Simulation summary

RuSbAs [Pmn21] / r2SCAN meta-GGA / conventional cell volume (Z = 2): 114.9 Å³